tetragonal CdPa4O10 in #87 was studied in r²SCAN, where its orbital-resolved DOS at EF for Cd 4d (eV⁻¹ per Cd atom) equals 0.001, its orbital-resolved DOS at EF for Pa 6d (eV⁻¹ per Pa atom) equals 0.044, its orbital-resolved DOS at EF for Pa 5f (eV⁻¹ per Pa atom) equals 1.24 and its orbital-resolved DOS at EF for O 2p (eV⁻¹ per O atom) equals 0.017.